Simulation summary

Calculations on La<sub>3</sub>PtAg<sub>2</sub> (Cmmm, orthorhombic) with r2SCAN yield an absorption of a small sphere in water (400 to 700 nm) of 25 μm²/μm³ and an absorption of a small sphere in water (700 to 1350 nm) of 8.1 μm²/μm³.
Calculations on CaNi4Zn8 (I4/mmm) with r2SCAN yield an absorption of a small sphere in water (400 to 700 nm) of 16 μm²/μm³ and an absorption of a small sphere in water (700 to 1350 nm) of 5.3 μm²/μm³.
With r2SCAN, we obtain for Sc5IrGa4 (P4/mmm) an absorption of a small sphere in water (400 to 700 nm) of 14 μm²/μm³ and an absorption of a small sphere in water (700 to 1350 nm) of 3.4 μm²/μm³.
With r2SCAN, we obtain for V2RhPd2 (I4/mmm) an absorption of a small sphere in water (400 to 700 nm) of 9.5 μm²/μm³ and an absorption of a small sphere in water (700 to 1350 nm) of 3.2 μm²/μm³.
Calculations on Y6PSe5 (C2/m) with r2SCAN yield an absorption of a small sphere in water (400 to 700 nm) of 36 μm²/μm³ and an absorption of a small sphere in water (700 to 1350 nm) of 9.3 μm²/μm³.
With r2SCAN, we obtain for Y<sub>6</sub>Cu<sub>5</sub>Ga (Cmmm, orthorhombic) an absorption of a small sphere in water (400 to 700 nm) of 23 μm²/μm³ and an absorption of a small sphere in water (700 to 1350 nm) of 8.3 μm²/μm³.
Calculations on ThRuH<sub>3</sub> (Cmcm, orthorhombic) with r2SCAN yield an absorption of a small sphere in water (400 to 700 nm) of 11 μm²/μm³ and an absorption of a small sphere in water (700 to 1350 nm) of 5.6 μm²/μm³.
With r2SCAN, we obtain for Ti<sub>6</sub>TaMo<sub>2</sub> (C2/m, monoclinic) an absorption of a small sphere in water (400 to 700 nm) of 12 μm²/μm³ and an absorption of a small sphere in water (700 to 1350 nm) of 4.5 μm²/μm³.
Calculations on Hf<sub>5</sub>Fe<sub>3</sub> (P4/mmm, tetragonal) with r2SCAN yield an absorption of a small sphere in water (400 to 700 nm) of 13 μm²/μm³ and an absorption of a small sphere in water (700 to 1350 nm) of 4.5 μm²/μm³.
With r2SCAN, we obtain for NbWMo<sub>2</sub>B<sub>4</sub> (Amm2, orthorhombic) an absorption of a small sphere in water (400 to 700 nm) of 15 μm²/μm³ and an absorption of a small sphere in water (700 to 1350 nm) of 4.4 μm²/μm³.
With r2SCAN, we obtain for Mg3Ag (P63/mmc) an absorption of a small sphere in water (400 to 700 nm) of 8.7 μm²/μm³ and an absorption of a small sphere in water (700 to 1350 nm) of 2.4 μm²/μm³.
With r2SCAN, we obtain for Ti<sub>2</sub>Ru (I4/mmm, tetragonal) an absorption of a small sphere in water (400 to 700 nm) of 8.7 μm²/μm³ and an absorption of a small sphere in water (700 to 1350 nm) of 4.8 μm²/μm³.
Calculations on La<sub>6</sub>CoIr<sub>2</sub>Pd (R3, rhombohedral) with r2SCAN yield an absorption of a small sphere in water (400 to 700 nm) of 16 μm²/μm³ and an absorption of a small sphere in water (700 to 1350 nm) of 5.7 μm²/μm³.
Calculations on Ba<sub>2</sub>Pt<sub>4</sub>AgSn<sub>3</sub> (P-4m2, tetragonal) with r2SCAN yield an absorption of a small sphere in water (400 to 700 nm) of 26 μm²/μm³ and an absorption of a small sphere in water (700 to 1350 nm) of 7.3 μm²/μm³.
Calculations on La8RuGa2 (C2/m) with r2SCAN yield an absorption of a small sphere in water (400 to 700 nm) of 12 μm²/μm³ and an absorption of a small sphere in water (700 to 1350 nm) of 3.9 μm²/μm³.
Calculations on Rb<sub>2</sub>K<sub>6</sub>Au<sub>2</sub>O (P-31m, trigonal) with r2SCAN yield an absorption of a small sphere in water (400 to 700 nm) of 21 μm²/μm³ and an absorption of a small sphere in water (700 to 1350 nm) of 35 μm²/μm³.